When TaNbO4 [P2/c] is calculated with r²SCAN, the free-carrier plasma frequency is 1.15 eV, the rms band velocity at the Fermi level is 2.27 ×10⁵ m/s, the interconnect figure of merit ρλ is 88.5 ×10⁻¹⁶ Ω m², the ħω_p,min is 0.91 eV, the max. plasma freq. is 1.49 eV and the ρλ along the most favorable axis is 52.5 ×10⁻¹⁶ Ω m².